Task: estimate the PET-OMAD-S (machine-learned potential) result for Cd4Sb2S (#139).
Answer: unit cell volume 376.8 Å³, number of formula units Z 2 and volume per atom 26.91 Å³

Q: What does MACE-MPA-0 (machine-learned potential) give for CaNiH3 (Pm-3m)?
A: The unit cell volume is 44.38 Å³, the number of atoms in the cell is 5 and the volume per atom is 8.876 Å³.

Q: What does GGA-PBEsol give for Cr2In intermetallic (#139)?
A: The unit cell volume (Z = 2) is 84.58 Å³.

Q: What does r²SCAN give for ThNiSi (thorium nickel silicide) (#194)?
A: The unit cell volume is 116.7 Å³, the number of formula units Z is 2 and the volume per atom is 19.45 Å³.

Q: What does HSE give for rock-salt MgS (Fm-3m)?
A: The unit cell volume (8 atoms) is 140.2 Å³.

Q: What does SevenNet-0 (machine-learned potential) give for Nb4Ni3Rh5 intermetallic (#6)?
A: The unit cell volume is 175.9 Å³ and the number of atoms in the cell is 12.

Task: estimate the GAM result for SrZrAu2Zn2 intermetallic (#164).
Answer: unit cell volume 137.2 Å³ and number of formula units Z 1

Q: What does PET-OMat-S (machine-learned potential) give for Cu6In3Al2GaO12 (#162)?
A: The unit cell volume (24 atoms) is 297.1 Å³ and the volume per atom is 12.38 Å³.